Simulation summary

crystal & symmetry & theory & remark & result \\
\hline
Zn₂BO₃Br & R3̄c & r2SCAN shifted to the HSE06 gap & - & n_o(589 nm) 1.61; refractive index for 589 nm light polarised parallel to the c-axis 1.72 \\
Nb₃Cs₂O₅Cl₇ & C2/c & r2SCAN+rVV10 & - & atomic volume 23 Å³/atom \\
BiAsO₃ & P2₁/m & r2SCAN+rVV10 & - & single-crystal elastic constant C44 14.5 GPa; single-crystal elastic constant C55 15.8 GPa; single-crystal elastic constant C66 24.1 GPa; single-crystal elastic constant C15 -2.9 GPa; single-crystal elastic constant C25 -0.2 GPa; single-crystal elastic constant C35 -7.3 GPa \\
amorphous Al82Hf18 oxide & - & r2SCAN+rVV10 & a learned potential made the glass; this method failed its lab check; its conductivities tend to be low & 600 K thermal conductivity by the Allen-Feldman (AF) method 1.49 W m⁻¹ K⁻¹ \\